r2SCAN meta-GGA predicts that MgCdIn4S8 (space group F-43m) has a unit cell volume (56 atoms) of 1282 Å³.
HSE06 hybrid DFT gives Ba5MgSc2Mo2O15 (space group P63/mmc) a unit cell volume of 689.0 Å³ and a number of atoms in the cell of 50.
HSE06 hybrid DFT predicts that Ir8Re (space group I4/mmm) has a volume of the conventional unit cell (18 atoms) of 252.4 Å³.
PET-OMAD-S (machine-learned potential) predicts that OsB2 (space group P63/mmc) has a unit-cell volume of 53.64 Å³ and a number of atoms in the cell of 6.